Calculated properties

ordered InP0.25Sb0.75 [I-42m], at the lattice parameters of In4AsSb3; hybrid DFT (HSE06); calculated Eg^dir 0.310 eV
ordered CdSe0.5Te0.5 [P-4m2], -2.25% [001] uniaxial strain, lateral dimensions fixed; SCAN; calculated Eg^dir 0.838 eV
potassium silver oxide (KAgO2) [Cmcm]; hybrid DFT (HSE06); calculated Eg^dir 3.042 eV
In3GaTe2Se2 [R3m]; HSE06+D3(BJ); calculated Eg^dir 0.524 eV; harmonic average of the effective mass of holes over crystal directions 0.187 m0